Calculated properties

r²SCAN predicts that cesium lanthanum sulfate (P-3, #147) has a nearest-neighbour S–O distance of 1.45 angstrom, a nearest-neighbour La–O distance of 2.40 angstrom and a nearest-neighbour Cs–O distance of 3.27 angstrom.
r2SCAN+rVV10 predicts that MgRu3Sb3 (Cm) has a density ρ of 9.14 g/cm3, an energy relative to competing phases of 88 meV/atom, a cohesive energy of the solid of 4.52 eV/atom and a DOS(EF) of 0.33 per eV per atom.
r2SCAN+SOC predicts that electrons in CaAs₃ (P-1, #2) (remark: The undoped crystal's own electrons and holes change the coefficient by 10 μV/K or more up to 10¹⁹ per cm³ at 300 K, up to 10²⁰ at 600 K and up to 10²⁰ at 900 K, and the second set's often at heavier doping and lower temperature too. Those values, of which some even have their sign reversed, hang on the overlap, and on giving electrons and holes the same relaxation time. r2SCAN can close a real gap) has a max. power factor/τ (Seebeck magnitude ≥ 100 μV/K, T = 900 K) of 40 ×10¹⁰ W/(m K² s).
r²SCAN gives La₂RhZnIn (P2₁/m, #11) an average Bader volume per La atom of 24.8 Å³, an average Bader volume per Rh atom of 24.8 Å³, an average Bader volume per Zn atom of 19.6 Å³ and an average Bader volume per In atom of 34.0 Å³.
r²SCAN gives La₂Fe₁₄C (P4₂/mnm, #136) a density of states at the Fermi level of 0.57 per eV per atom.
r²SCAN predicts that LaIrPdSn2 (P4/nmm) has an EFG Vzz (La) of 6.67 ×10²¹ V/m², a lanthanum electric field gradient (EFG) asymmetry parameter of 0.00, an absolute value of the nuclear quadrupole coupling constant of lanthanum of 33.2 MHz, a highest nuclear quadrupole resonance frequency of lanthanum of 7.12 MHz, an EFG Vzz (Pd) of 4.28 ×10²¹ V/m² and a palladium electric field gradient (EFG) asymmetry parameter of 0.00.
r2SCAN+rVV10 gives amorphous Si₀.₉₃Al₀.₀₇O₀.₈₂₄N₀.₇₆₁ (remark: a learned potential made the glass) a Cahill-Pohl minimum thermal conductivity at room temperature of 1.4 W/m·K, a high-T Cahill-Watson-Pohl minimum thermal conductivity of 1.9 W/m·K, a longitudinal sound speed cL of 8.20 km/s and a shear wave speed of 4.76 km/s.
r2SCAN+U predicts that Co₃(P₂O₇)₂ (P2₁/c, #14) has an elastic tensor component C11 of 120 GPa, an elastic tensor component C12 of 34.4 GPa, an elastic tensor component C13 of 41.1 GPa, an elastic tensor component C22 of 107 GPa, an elastic tensor component C23 of 34.9 GPa and an elastic tensor component C33 of 175 GPa.
r2SCAN+rVV10 predicts that Si_Co in full-Heusler FeCo₂Ga (sublattice concentration 1/16) has a ΔE_sub of 1.0 eV.
HSE predicts that VCrPt₄ (Pmmm, #47) (ε_[010] = +3%, uniaxial) (remark: doubtful: the cells may be in different spin or electronic states, so their differences needn't come from the stated change) has a magnetization M of 0.8 Bohr magnetons per atom.
r²SCAN predicts that La₂Cu₃Al₅ (Ibam, #72) has a reflection dip wavelength λ_dip of 740 nm and a reflectance at the dip of 49 %.
r²SCAN gives GaNbF₆ (R-3, #148) an elastic tensor component C15 of -3.0 GPa.